Computed values

| formula | symmetry | method | result |
|---|---|---|---|
| monoclinic Hf2CN | Pm, no. 6 | CHGNet 0.3.0 (machine-learned potential) | unit cell volume 145.6 Å³; number of formula units Z 3; volume per atom 12.13 Å³ |
| tetragonal Pd3Co | I4/mmm, no. 139 | DFT (r2SCAN) | unit cell volume 113.6 Å³; number of formula units Z 2 |
| CsBF4 | P4/n | DFT (r2SCAN) | unit-cell volume (12 atoms) 198.7 Å³ |
| tetragonal CuNb12Ti2 | I4/mmm, no. 139 | DFT (r2SCAN) | cell volume (30 atoms) 523.2 Å³; volume per atom 17.44 Å³ |
| hexagonal SnV | P6/mmm, no. 191 | DFT (r2SCAN) | unit cell volume (6 atoms) 118.4 Å³; volume per atom 19.74 Å³ |
| B2 AlIr | Pm-3m, no. 221 | DFT (r2SCAN) | volume of the unit cell 26.82 Å³; number of atoms in the cell 2 |
| rhombohedral PtCo3Ca2 | R-3m, no. 166 | DFT (r2SCAN) | unit cell volume (hexagonal axes, 18 atoms) 297.5 Å³ |
| InS | R3m | PET-MAD-S 1.6+D3(BJ) (machine-learned potential) | cell volume V (hexagonal axes, 12 atoms) 314.3 Å³; volume per atom 26.20 Å³ |
| orthorhombic C2F6Br5SeTa | Cmc21, no. 36 | rVV10 | volume of the conventional unit cell (Z = 4) 1382 Å³ |
| monoclinic TiZrS4 | C2/m, no. 12 | r2SCAN+D3(BJ) | unit cell volume 251.2 Å³; number of formula units Z 2 |
| K2RuSbO6 | R-3 | DFT (r2SCAN) | unit cell volume (hexagonal axes) 897.6 Å³; number of formula units Z 6 |
| monoclinic FeB3 | P21/m, no. 11 | DFT (r2SCAN) | unit cell volume (8 atoms) 57.76 Å³ |
| tetragonal ZrScTe | P4/nmm, no. 129 | MACE-MPA-0 (machine-learned potential) | unit-cell volume 136.3 Å³; number of formula units Z 2 |
| monoclinic ordered Sn0.5Ge0.5Se | Cm, no. 8 | rSCAN | unit cell volume 206.4 Å³; number of atoms in the cell 8 |
| tetragonal CdRu2Y3 | P4/mmm, no. 123 | DFT (r2SCAN) | cell volume (Z = 1) 130.5 Å³ |
| tetragonal Cu5Rh | P4/mmm, no. 123 | DFT (r2SCAN) | cell volume 71.48 Å³; number of formula units Z 1 |
| cubic NbHf3C4 | Pm-3m, no. 221 | DFT-PBEsol | volume of the conventional unit cell (8 atoms) 94.92 Å³; volume per atom 11.87 Å³ |
| orthorhombic Al4NP2Bi | Pmm2, no. 25 | PET-OMAD-S (machine-learned potential) | unit-cell volume (Z = 1) 155.1 Å³; volume per atom 19.39 Å³ |
| rhombohedral BiNaS2 | R-3m, no. 166 | BLYP | unit cell volume (hexagonal axes) 309.3 Å³; number of formula units Z 3 |
| tetragonal Co4LuB4 | P42/nmc, no. 137 | DFT (r2SCAN) | cell volume (18 atoms) 169.2 Å³ |
| tetragonal IrCo | P4mm, no. 99 | DFT-PBE | cell volume V (8 atoms) 102.4 Å³ |
| trigonal MgCaLi4O4 | P-3m1, no. 164 | DFT (r2SCAN) | cell volume (20 atoms) 187.4 Å³; volume per atom 9.370 Å³ |
| rhombohedral AlLu3Te6 | R-3, no. 148 | MACE-MPA-0 (machine-learned potential) | conventional cell volume (hexagonal axes, 30 atoms) 957.6 Å³; volume per atom 31.92 Å³ |
| AlN | Fm-3m | DFT (r2SCAN) | cell volume 65.63 Å³; number of formula units Z 4 |
| tetragonal ZnCoPb2S4 | P4/mmm, no. 123 | DFT-PBEsol | conventional cell volume 192.7 Å³; number of atoms in the cell 8 |
| tetragonal PbHf2 | I4/mmm, no. 139 | DFT (r2SCAN) | cell volume (Z = 2) 134.5 Å³ |
| tetragonal ordered Sr0.8Ca0.2S | I4/mmm, no. 139 | MS2 | unit cell volume 533.5 Å³; number of atoms in the cell 20 |
| HfNbN | P4/nmm | DFT-PBE | cell volume V 85.43 Å³; number of formula units Z 2 |
| tetragonal ReLiO4 | P-421m, no. 113 | DFT (r2SCAN) | cell volume V 129.1 Å³; number of formula units Z 2 |
| Fr2NpCl6 | Fm-3m | r2SCAN+rVV10 | unit cell volume 1196 Å³; number of atoms in the cell 36 |
| trigonal HgCsCl3 | P32, no. 145 | r2SCAN+rVV10 | unit-cell volume 1387 Å³; number of formula units Z 9; volume per atom 30.82 Å³ |
| orthorhombic BiRhLa | Pnma, no. 62 | DFT-PBEsol | conventional cell volume (Z = 4) 286.0 Å³; volume per atom 23.83 Å³ |